- monoclinic TaSn$_3$SSe$_7$ (Pm): rVV10 volume of the unit cell 316.9 Å³, number of atoms in the cell 12, volume per atom 26.41 Å³
- orthorhombic Ta$_2$Co$_2$GeSi (Pmc2$_1$): r2SCAN+rVV10 unit cell volume 159.7 Å³, number of formula units Z 2, volume per atom 13.31 Å³
- Pt3Mg2Cu (P-3m1): DFT-PBEsol unit-cell volume (Z = 1) 89.44 Å³
- orthorhombic Zr$_3$OsB$_4$ (Pmmm): DFT-r2SCAN volume of the conventional unit cell 97.04 Å³, number of atoms in the cell 8